monoclinic Pt2TiAl (C2/m)
functional: r²SCAN
net magnetization: 0.00 Bohr magnetons per atom

Ni3In (P63/mmc), at 300 K
functional: r²SCAN
remark: metallic, and in good metals electrons carry most of the heat; the lattice part leaves out scattering by electrons, so may be too high
a-axis lattice thermal conductivity: 4.2 W m-1 K-1
lattice thermal conductivity along [010]: 4.2 W m-1 K-1
lattice thermal conductivity along the c axis: 6.8 W m-1 K-1